First-principles data

[DFT (r2SCAN)] tetragonal La4Zn3Ge in P4/mmm: mean net atomic charge of La from Bader analysis = 1.18 e, mean net atomic charge of Zn from Bader analysis = -1.05 e, mean net atomic charge of Ge from Bader analysis = -1.55 e